{"formula": "Ag2Ca5In", "sg": "I4/mcm, tetragonal", "xc": "r²SCAN", "bulk modulus K [GPa]": 32}
{"formula": "ClSe2Tl5", "sg": "P4/ncc, tetragonal", "xc": "r²SCAN+rVV10", "bulk modulus K [GPa]": 26}
{"formula": "Ir2La3NiZn3", "sg": "P-62m, hexagonal", "xc": "r²SCAN", "bulk modulus K [GPa]": 84}
{"formula": "Al3CuNiPdY3", "sg": "P-6, hexagonal", "xc": "r²SCAN", "bulk modulus K [GPa]": 95}